Simulation summary

Task: estimate the r2SCAN+rVV10 result for Hg4SSe2Te (I-42m).
Answer: transverse sound speed 1.16 km/s, mean sound speed 1.31 km/s, Debye temperature 127 K and minimum lattice thermal conductivity 0.29 W/(m K)